DFT results

compound	symmetry	method	remark	K/G	v$_l$ [km s⁻¹]	transverse speed of sound [km s⁻¹]	Debye-averaged speed of sound [km s⁻¹]	Debye temp. [K]	κ$_{ph}$,min [W m⁻¹ K⁻¹]
Nb$_8$Ta$_3$	No. 12	r2SCAN meta-GGA	metallic, and in good metals electrons carry most of the heat	4.89	4.64	1.86	2.11	239	0.68
Rh$_4$HfMgSc$_2$	No. 166	r2SCAN meta-GGA	metallic, and in good metals electrons carry most of the heat	2.22	5.26	2.79	3.12	366	0.94
Pd$_2$Sc$_2$Si	No. 15	r2SCAN meta-GGA	metallic, and in good metals electrons carry most of the heat	2.85	5.42	2.65	2.98	343	0.89
CsFeI4	P21/c	r2SCAN+U+rVV10	-	2.06	1.99	1.08	1.20	102	0.19
monoclinic LiV$_2$P$_3$O$_{12}$	-	r2SCAN+U	-	1.30	7.00	4.31	4.76	626	1.7
In$_2$Ba$_3$F$_{12}$	No. 127	r2SCAN meta-GGA	-	2.40	4.27	2.21	2.47	298	0.79
GaZn$_3$AgS$_5$	No. 1	r2SCAN meta-GGA	-	2.51	5.09	2.60	2.91	317	0.77
Ba2Pd6AuB	R-3m	r2SCAN meta-GGA	metallic, and in good metals electrons carry most of the heat	2.90	3.79	1.84	2.07	227	0.56
Ag2P3	C2/m	r2SCAN meta-GGA	-	3.57	4.42	2.00	2.25	249	0.65
Bi3AlMo2O12	C2/c	r2SCAN meta-GGA	-	2.05	4.47	2.43	2.71	338	0.91
Sn$_3$KAs$_3$	No. 62	r2SCAN+rVV10	-	1.39	3.00	1.82	2.01	195	0.39
Fe6PdPt	Cmmm	r2SCAN meta-GGA	metallic, and in good metals electrons carry most of the heat	3.65	4.97	2.23	2.51	318	0.95
Ca4AsBr5	C2/m	r2SCAN+rVV10	-	1.64	3.66	2.12	2.36	225	0.45
Ga$_2$WTa$_2$	No. 127	r2SCAN meta-GGA	metallic, and in good metals electrons carry most of the heat	1.94	5.05	2.79	3.11	368	0.94
Sn$_3$MgBa$_3$	No. 12	r2SCAN meta-GGA	metallic, and in good metals electrons carry most of the heat	1.52	3.41	2.02	2.23	200	0.37
PtZrHf	No. 123	r2SCAN meta-GGA	metallic, and in good metals electrons carry most of the heat	2.41	4.26	2.20	2.46	272	0.66
Cr$_3$MoB$_4$	No. 44	r2SCAN meta-GGA	metallic, and in good metals electrons carry most of the heat	1.20	9.10	5.72	6.29	905	2.7
C$_{20}$H$_{28}$CuN$_{10}$O$_8$	No. 2	r2SCAN+rVV10	-	2.75	3.89	1.92	2.16	310	1.0
WMo	Cmme	r2SCAN meta-GGA	metallic, and in good metals electrons carry most of the heat	2.05	5.76	3.13	3.49	414	1.1
Y5GaTe4	I4/m	r2SCAN+rVV10	metallic, and in good metals electrons carry most of the heat	1.70	4.37	2.51	2.79	271	0.56
BaSe$_2$S	No. 113	r2SCAN+rVV10	-	1.69	3.64	2.09	2.32	229	0.48
Sn$_2$MnO$_6$	No. 136	r2SCAN+U	-	2.02	7.47	4.08	4.55	606	1.7
Ru$_2$CaB$_2$	No. 139	r2SCAN meta-GGA	metallic, and in good metals electrons carry most of the heat	2.18	5.49	2.93	3.27	390	1.0
Mo$_5$W$_6$V	No. 71	r2SCAN meta-GGA	metallic, and in good metals electrons carry most of the heat	2.08	5.73	3.10	3.46	413	1.1
Ga$_3$Mg$_9$Ca	No. 12	r2SCAN meta-GGA	metallic, and in good metals electrons carry most of the heat	1.90	5.20	2.89	3.22	344	0.79
Ba2Sr5B4S13	C2/c	r2SCAN meta-GGA	-	1.75	4.45	2.53	2.82	291	0.64
CaMgSn	P4/nmm	r2SCAN meta-GGA	-	1.34	4.82	2.95	3.26	321	0.66
InO$_2$H	No. 58	r2SCAN meta-GGA	-	2.35	6.63	3.45	3.86	538	1.6
Ru$_3$ThB$_2$	No. 191	r2SCAN meta-GGA	metallic, and in good metals electrons carry most of the heat	2.22	5.84	3.10	3.46	433	1.2
CrFe$_3$Ca$_4$O$_{10}$	No. 14	r2SCAN+U	-	2.25	7.44	3.93	4.40	567	1.6
ZnIrCoTi	No. 216	r2SCAN meta-GGA	metallic, and in good metals electrons carry most of the heat	2.43	5.12	2.64	2.95	371	1.0
CaZn(CO3)2	R-3	r2SCAN meta-GGA	-	2.52	6.79	3.46	3.88	524	1.6